C9H6AuClN3PS3 (P-1) | r²SCAN+rVV10 | P-site Vzz: -7.39 ×10²¹ V/m² | P quadrupolar asymmetry parameter ηQ: 0.08 | Cl-site Vzz: 15.7 ×10²¹ V/m² | Cl quadrupolar asymmetry parameter ηQ: 0.08 | size of the Cl NMR quadrupolar coupling CQ: 31.0 MHz | maximum chlorine nuclear quadrupole resonance (NQR) frequency: 15.5 MHz
CaMg3Se4 (Pm-3m) | MGGAC | harmonic mean of the directional hole effective masses: 0.459 m₀
tetragonal Ba2SnO4 (001) deposited on cubic SrS (100) | r²SCAN+rVV10 with HSE06 band edges | valence band discontinuity ΔEv (positive if higher in Ba2SnO4): -1.35 eV | conduction band discontinuity ΔEc (positive if higher in Ba2SnO4): -0.342 eV
Na3Cr(PO4)2 (C2/m) | r²SCAN+U | Cr-site Vzz: -1.76 ×10²¹ V/m² | Cr quadrupolar asymmetry parameter ηQ: 0.33 | size of the Cr NMR quadrupolar coupling CQ: 6.39 MHz | maximum chromium nuclear quadrupole resonance (NQR) frequency: 3.25 MHz | P-site Vzz: -2.16 ×10²¹ V/m² | P quadrupolar asymmetry parameter ηQ: 0.20
Ga2GeTe4 (I-42m) | r²SCAN+rVV10 | Ga-site Vzz: 0.53 ×10²¹ V/m² | Ga quadrupolar asymmetry parameter ηQ: 0.00 | size of the Ga NMR quadrupolar coupling CQ: 2.20 MHz | maximum gallium nuclear quadrupole resonance (NQR) frequency: 1.10 MHz | Ge-site Vzz: -1.74 ×10²¹ V/m² | Ge quadrupolar asymmetry parameter ηQ: 0.00
SSiTe (P21/c), (100) slab, Te termination above S | r²SCAN+rVV10 | Δz of surface Te (positive away from the slab center): 0.01 Å
AuRuSi2Sr2 (P-4m2) | DFT-PBEsol | frequency of the lowest Γ-point optical mode (negative values denote imaginary frequencies): 99.81 cm-1 | phonon-limited in-plane resistivity ρab at 300 K: 31.14 uOhm cm | phonon-induced electrical resistivity in the c direction at 300 K: 29.34 uOhm cm | e-ph coupling constant: 0.226 | conduction-electron mean free path at 300 K: 9.290 nm
AtKO6Sr2 (R-3) | DFT-r2SCAN | enthalpy of formation: -1.76 eV per atom
HfSc (P-6m2) | DFT-r2SCAN | volumetric mass density: 8.02 g/cm3 | energy above the convex hull of competing phases: 43 meV atom⁻¹ | cohesion energy: 5.18 eV per atom | electronic density of states at the Fermi level N(EF): 1.36 per eV per atom
LiRbSb2Sn (I-4m2) | r²SCAN+rVV10 | enthalpy of formation: -0.46 eV per atom
CsGeTe3Yb (Cmcm) | r²SCAN+rVV10 | Yb 5d contribution to N(EF) in states per eV per Yb atom: 0.077 | Yb 4f contribution to N(EF) in states per eV per Yb atom: 3.83 | Ge 4s contribution to N(EF) in states per eV per Ge atom: 0.23 | Ge 4p contribution to N(EF) in states per eV per Ge atom: 0.034 | Te 5s contribution to N(EF) in states per eV per Te atom: 0.004 | Te 5p contribution to N(EF) in states per eV per Te atom: 0.17
Au2P3 (C2/m) | HSE06+SOC | undoped thermopower S at 300 K with relaxation time inversely proportional to the DOS: -78 μV/K | undoped thermopower S at 600 K with relaxation time inversely proportional to the DOS: -77 μV/K | undoped thermopower S at 900 K with relaxation time inversely proportional to the DOS: -73 μV/K
La3GaOS5 (Pnma) | DFT-r2SCAN | lanthanum phonon band centre: 115 cm-1 | gallium phonon band centre: 182 cm-1 | oxygen phonon band centre: 333 cm-1 | sulfur phonon band centre: 226 cm-1
Ti4MoTe4 (I4/m) | DFT-r2SCAN | magnetization M: 0.00 μB/atom
BaHf2O5 (C2/m), barium vacancy defect, 2a site (0, 0, 0), most favorable growth conditions for the defect | r²SCAN with HSE06 band edges | defect formation energy at mid-gap: 0.01 eV
CaCl2-type platinic oxide, -3% uniaxial deformation along [001] | PET-OMAD-S+D3(BJ) (machine-learned potential) | volume per atom: 10.3 A^3/atom